Simulation summary

At the G0W0+BSE level, barium stannate in C2/m, No. 12 shows an E_B of the lowest-lying direct exciton of 0.544 eV, a spectral position of the lowest-energy bright exciton of 3.587 eV and a n_BSE(589 nm) of 1.984. In the lab, BaSnO3 (cubic perovskite, Pm-3m) shows a refractive index of 2.35 (single crystal, at 355 nm).
At the HSE06 + SOC level, holes in wurtsalt ZnZrN2 in P3m1 shows a (PF/τ)_max (300 K) of 8.9 ×10¹⁰ W/(m K² s), a (PF/τ)_max (600 K) of 32 ×10¹⁰ W/(m K² s) and a (PF/τ)_max (900 K) of 69 ×10¹⁰ W/(m K² s).
According to r²SCAN, Ba2Pt12Ga7 in P-6, No. 174 has an occupation n_5p per Ba atom of 5.9, an occupied Ba 5p band centre relative to E_F of -13.04 eV, an occupation n_5d per Pt atom of 9.1, an occupied Pt 5d band centre relative to E_F of -3.35 eV, an occupation n_4s per Ga atom of 1.2 and an occupied Ga 4s band centre relative to E_F of -7.20 eV.
According to r²SCAN, magnesium thiogallate in I-4, No. 82 has a theoretical bandgap of 3.36 eV.
At the r²SCAN level, Hf3Mn2Co2 in C2/m, No. 12 shows a mean density of states in a window of roughly ±0.2 eV centred on E_F of 0.689 states/eV per atom, a spin polarisation near the Fermi level of -5.17 % and a largest single-site spin moment (m_max) of 3.682 μ_B.
At the r²SCAN level, CsGdZnO3 in Cmcm, No. 63 shows an enthalpy of formation of -2.40 eV atom⁻¹.
At the PBEsol level, BaAg2SiS3Se in P1, No. 1 shows a lowest optical-branch frequency at the BZ center (negative for an imaginary mode) of 39.71 cm^-1.
According to PBEsol, cadmium cyanamide in R-3m, No. 166 (+1.5% uniaxial strain along [11-20]) has a lowest optical-branch frequency at the BZ center (negative for an imaginary mode) of 182.3 cm^-1, an ε_∞ (isotropic average) of 4.611 and an orientationally averaged refractive index in the long-wavelength limit of 2.147.